First-principles data

With r²SCAN+U, we obtain for a randomly substituted solid solution of Sr0.167Ba1.833Ti6O13 [C2/m] a ΔH_mix of 0.2 meV atom⁻¹, a regular-solution interaction parameter of 0.033 eV per shared site, a net spin magnetization of 0.00 μB per atom, a calculated density of 4.70 g/cc and an excess volume over the linear Vegard interpolation between end members of 0.0 %. With r²SCAN, we obtain for a randomly substituted solid solution of Ti3Al0.75Ge0.25C2 [P63/mmc] a ΔH_mix of -3.6 meV atom⁻¹, a regular-solution interaction parameter of -0.115 eV per shared site, a calculated density of 4.54 g/cc and an excess volume over the linear Vegard interpolation between end members of -0.1 %. With r²SCAN+rVV10, we obtain for a randomly substituted solid solution of InxGa1−xSe (x = 0.375) [P63/mmc] a ΔH_mix of 13.5 meV atom⁻¹, a regular-solution interaction parameter of 0.115 eV per shared site, a calculated density of 5.20 g/cc and an excess volume over the linear Vegard interpolation between end members of 0.3 %. With r²SCAN, we obtain for a randomly substituted solid solution of AlxRh1−xP (x = 0.867) [F-43m] a ΔH_mix of 91.1 meV atom⁻¹, a regular-solution interaction parameter of 1.578 eV per shared site, a calculated density of 2.80 g/cc and an excess volume over the linear Vegard interpolation between end members of 0.2 %. With r²SCAN+U, we obtain for a randomly substituted solid solution of ZnxNi1−xCr2O4 (x = 0.5) [Fd-3m] a ΔH_mix of 0.8 meV atom⁻¹, a regular-solution interaction parameter of 0.021 eV per shared site, a calculated density of 5.28 g/cc and an excess volume over the linear Vegard interpolation between end members of 0.1 %. With r²SCAN+rVV10, we obtain for a randomly substituted solid solution of CdxZn1−xS (x = 0.5) [P63mc] a ΔH_mix of 15.0 meV atom⁻¹, a regular-solution interaction parameter of 0.120 eV per shared site, a calculated density of 4.56 g/cc and an excess volume over the linear Vegard interpolation between end members of -0.3 %. With r²SCAN+rVV10, we obtain for a randomly substituted solid solution of GaxAl1−xSb (x = 0.378) [F-43m] a ΔH_mix of 3.3 meV atom⁻¹, a regular-solution interaction parameter of 0.028 eV per shared site, a calculated density of 4.73 g/cc and an excess volume over the linear Vegard interpolation between end members of 0.0 %. Calculations on a randomly substituted solid solution of ZrxW1−xS2 (x = 0.762) [P-3m1] with r²SCAN+rVV10 yield a ΔH_mix of 37.0 meV atom⁻¹, a regular-solution interaction parameter of 0.612 eV per shared site, a net spin magnetization of 0.03 μB per atom, a calculated density of 4.52 g/cc and an excess volume over the linear Vegard interpolation between end members of 0.2 %.